Computed values

BeSiF6 in Imm2 was studied in DFT-r2SCAN, where its cell volume per atom equals 11.3 Å³ per atom.
D022 vanadium trialuminide in I4/mmm, tetragonal ([110] axis strained uniaxially by -2.4%) was studied in DFT-PBE, where its cell volume per atom equals 14.4 Å³ per atom.